First-principles data

C4H8Li2O8 [P-1] by r²SCAN+SOC -> valence-band spin-splitting energy 0.00 meV, k-linear spin-splitting coefficient of the valence band 0.00 eV Å, conduction-electron spin splitting 0.00 meV, spin-splitting strength α in the conduction band 0.00 eV Å
BaAgInTe$_3$ [P2$_1$/m] by r²SCAN+SOC -> valence-band spin-splitting energy 0.00 meV, k-linear spin-splitting coefficient of the valence band 0.00 eV Å, conduction-electron spin splitting 0.00 meV, spin-splitting strength α in the conduction band 0.00 eV Å
TiIrZnAl [F-43m] by r²SCAN+SOC -> valence-band spin-splitting energy 0.00 meV, conduction-electron spin splitting 0.00 meV
Cs$_2$MgCd$_2$Se$_4$ [C2/m] by r²SCAN+SOC -> valence-band spin-splitting energy 0.00 meV, k-linear spin-splitting coefficient of the valence band 0.00 eV Å, conduction-electron spin splitting 0.00 meV, spin-splitting strength α in the conduction band 0.00 eV Å
BaGaAs [Cm] by r²SCAN+SOC -> valence-band spin-splitting energy 16 meV, k-linear spin-splitting coefficient of the valence band 0.28 eV Å, conduction-electron spin splitting 0.00 meV, spin-splitting strength α in the conduction band 0.15 eV Å
BaAcNpO$_6$ [P$\bar{3}$1c] by r²SCAN+SOC -> valence-band spin-splitting energy 0.00 meV, k-linear spin-splitting coefficient of the valence band 0.00 eV Å, conduction-electron spin splitting 0.00 meV, spin-splitting strength α in the conduction band 0.00 eV Å
Cs2LiBiBr6 [Fm-3m] by r²SCAN+SOC -> valence-band spin-splitting energy 0.00 meV, k-linear spin-splitting coefficient of the valence band 0.00 eV Å, conduction-electron spin splitting 0.00 meV, spin-splitting strength α in the conduction band 0.00 eV Å
SrBi$_2$O$_6$ [P6$_3$/mcm] by r²SCAN+SOC -> valence-band spin-splitting energy 0.00 meV, k-linear spin-splitting coefficient of the valence band 0.00 eV Å, conduction-electron spin splitting 0.00 meV, spin-splitting strength α in the conduction band 0.00 eV Å